Simulation summary

1. triclinic Br2I2Nb (space group P-1): r2SCAN+D4 D_calc 4.97 g cm⁻³, ΔE vs. competing phases 26 meV atom⁻¹
2. trigonal Bi2O6Pb (space group P-31m): r2SCAN D_calc 8.30 g cm⁻³, ΔE vs. competing phases 73 meV atom⁻¹, cohesive energy 3.70 eV/atom
3. orthorhombic PdSbZr (space group Pnma): r2SCAN D_calc 8.97 g cm⁻³, cohesive energy 4.92 eV/atom, electronic DOS g(E_F) 0.41 per eV per atom
4. triclinic Br3Cl5NaNb (space group P1): optB86b-vdW D_calc 3.15 g cm⁻³, ΔE vs. competing phases 30 meV atom⁻¹